DFT results

[r²SCAN] Ti₂NiPtCu₂Al₂ in P-4m2: volume-normalised absorption cross-section of a small spherical particle in water over 400–700 nm = 13 μm²/μm³, volume-normalised absorption cross-section of a small spherical particle in water over 700–1350 nm = 4.9 μm²/μm³
[r2SCAN+rVV10] Cd₃(TeO₃)₂Cl₂ in C2/m: number of electrons in occupied 3p states per Cl atom = 5.7, normalized first moment of the occupied Cl 3p projected density of states about the VBM = -1.81 eV, number of electrons in occupied 2p states per O atom = 5.1, normalized first moment of the occupied O 2p projected density of states about the VBM = -2.57 eV
[r²SCAN] V2Mn3Ga in P-3m1: magnetization M = 0.7 μB/atom
[r²SCAN] Ag₂AuF₆ in P2₁/c: density = 6.48 g/cm^3